HgIn4As4Se [R3m] by r2SCAN+rVV10 -> volume 28.4 Å³/atom